compound & space group & case & lab value & method & remark & result \\
\hline
CGe$_2$Sc$_2$Y$_2$ & I4/mmm & - & - & DFT-r2SCAN & - & absorptive part of the interband relative permittivity at 3 eV 9.5; absorptive part of the interband relative permittivity at 5 eV 8.1 \\
Na2UO4 & Pbam & - & - & r2SCAN + spin-orbit coupling & - & intrinsic Seebeck coefficient at 900 K with DOS scattering 864 μV K⁻¹ \\
B$_6$O$_{13}$Zn$_4$ & I$\bar{4}$3m & Er$_{Zn}$, under the most favorable growth conditions for the defect & - & r2SCAN with HSE06 band edges & further charges may be stable & defect formation energy ΔH$_D$,q (q = +1, E$_F$ = E$_V$) -1.99 eV \\
Ag$_3$PSe$_4$ & I$\bar{4}$2m & electron transport & - & HSE06 + spin-orbit coupling & - & maximum power factor divided by relaxation time at 600 K with a Seebeck coefficient magnitude of at least 100 μV/K 4.1 ×10¹⁰ W/(m K² s); maximum power factor divided by relaxation time at 900 K with a Seebeck coefficient magnitude of at least 100 μV/K 13 ×10¹⁰ W/(m K² s) \\
KNa$_3$O$_5$W & C2/m & - & - & DFT-r2SCAN & - & cohesive energy E$_c$ including the spin-orbit interaction 4.75 eV/atom \\
Ba3MgZn7 & Cmcm & - & - & DFT-r2SCAN & - & ρλ along the worst axis 40.9 ×10⁻¹⁶ Ω m² \\
Ba$_x$Sr$_{1-x}$O (x = 0.754) & Fm$\bar{3}$m & disordered solid solution & - & DFT-HSE06 & - & calculated energy gap including spin-orbit interaction 3.52 eV; calculated band gap bowing parameter 0.78 eV \\
IrOY$_3$ & Cmcm & - & - & DFT-r2SCAN & - & shear modulus 40.9 GPa; modulus of elasticity 108 GPa; Poisson's ratio ν 0.32; volumetric mass density 7.76 g/cm3; K 103 GPa; universal elastic anisotropy index 0.62 \\
chalcopyrite-type zinc silicon phosphide & - & - & band gap = 2.07 eV (chalcopyrite, 298 K, pseudodirect, possibly indirect) & G0W0 with the Wannier-Mott model (from r2SCAN) & with the binding by the Wannier-Mott model & calculated G0W0+BSE optical gap 2.12 eV; lowest direct exciton energy (G0W0+BSE) 2.12 eV \\
C8H14Cu2N6O5 & C2/c & - & - & r2SCAN+rVV10 shifted to the HSE06 gap & - & index of refraction for b-polarized light (589 nm) 1.56; n(589 nm, E ⊥ ab) 1.69; index of refraction along a at a wavelength of 589 nm 2.01 \\
Cl$_9$CsW$_3$ & P$\bar{3}$ & - & - & r2SCAN+U+rVV10 & - & average Bader volume of Cs 36.2 Å³; average Bader volume of W 14.7 Å³; average Bader volume of Cl 27.2 Å³ \\
CsAg3ZrSe4 & P-43m & - & - & r2SCAN+rVV10 & - & splitting of the top two valence bands 0.00 eV \\
Fe$_3$GaGeTe$_3$ & R3m & - & - & DFT-r2SCAN & the magnetic order is undecided & site magnetic moment (max.) 2.80 μB; magnetisation μ$_{0M}$ 0.44 T; modulus of the electron spin polarization P(E$_F$) 32 %; energetic preference for ferromagnetism over the lowest-lying alternative ordering 0.0 meV per magnetic atom \\
HfPtSi & Pnma & - & - & HSE06 + spin-orbit coupling & - & relaxation-time-normalized electrical conductivity of the undoped crystal parallel to the c axis at 300 K 9.9 ×10¹⁸ per Ω m s; relaxation-time-normalized electrical conductivity of the undoped crystal parallel to the c axis at 600 K 16 ×10¹⁸ per Ω m s; relaxation-time-normalized electrical conductivity of the undoped crystal parallel to the c axis at 900 K 23 ×10¹⁸ per Ω m s \\
α-quartz SiO2 & P3221 & Al on Si's site next to B on Si's site & - & DFT-HSE06 & the host may rearrange around Al_Si–B_Si(0) & M$_{tot}$ (q = 0) 0 μB \\
AlPt$_6$Y & P4/mmm & - & - & DFT-r2SCAN & - & Y 4d electron count per atom (filled states) 2.2; normalized first moment of the occupied Y 4d projected density of states about E$_F$ -3.36 eV; Pt 5d electron count per atom (filled states) 9.0; normalized first moment of the occupied Pt 5d projected density of states about E$_F$ -3.32 eV; Al 3p electron count per atom (filled states) 2.1; normalized first moment of the occupied Al 3p projected density of states about E$_F$ -5.03 eV \\